First-principles data

* Mn2FeNi in Cmmm: PBEsol (remark: doubtful) volume of the unit cell 82.75 Å³, number of formula units Z 2